First-principles data

Crystal	Space group	Case	Functional	Remark	me* [m0]
C15H12ClFN2O5	P-1	-	r2SCAN+rVV10	-	23.00
PtN2S2	C2/m	-	r2SCAN+rVV10	-	0.75
RbLiCdTe2 (rubidium lithium cadmium telluride)	I-4m2	-	r2SCAN meta-GGA	-	0.19
TiIBr	Pmn21	-	r2SCAN+U+rVV10	-	5.70
Cu2InGaS4 (copper indium gallium sulfide)	I-42m	P = 1.5 GPa	TASK	-	0.21
Y2CrO6 (yttrium chromium oxide)	I-42m	-	r2SCAN meta-GGA	-	2.00
rhombohedral BiFeO3	R3c	-	DFT (PBEsol)	doubtful	4.48
Li4PdSnO6 (lithium palladium tin oxide)	C2	-	r2SCAN meta-GGA	-	2.20
Cs3WO3F3	R3	-	mBEEF	-	3.63
Ba2CdB6O12	R-3	-	r2SCAN meta-GGA	-	0.57
CdH2 (cadmium hydride)	Pbcn	-	DFT (PBEsol)	-	0.24
Na3Y2USe6	C2/m	-	r2SCAN+rVV10	-	0.45
RbBa3SbO6	R-3c	-	r2SCAN meta-GGA	-	0.44
As2SiO5	Cmc21	-	HSE06 hybrid DFT	-	0.76
BeCd2ZnTe4 (beryllium cadmium zinc telluride)	R3m	-	rVV10+U	-	0.09
C8H6N6NiZn	C2/c	-	r2SCAN+rVV10	-	2.30
Ge3Cl8	F-43c	P = 6 GPa	r2SCAN+D3(BJ)	-	1.53
BeAg2SnTe4 (beryllium silver tin telluride)	I-4	-	DFT-LDA	doubtful: the gap is so narrow that the bands may be inverted	0.04
PtTeCl2	P21/m	-	r2SCAN+rVV10	-	0.49
LiMgSeI	R3m	-	r2SCAN+rVV10	-	0.26
RbKCa2Sb2	P4mm	-	HSE06 hybrid DFT	-	0.24
LuRhH6	R-3m	-	TASK	-	0.48
C10H8Br2Fe	P21	-	r2SCAN+rVV10	-	6.20
Cs2AgAmCl6	Fm-3m	-	r2SCAN+rVV10	-	4.20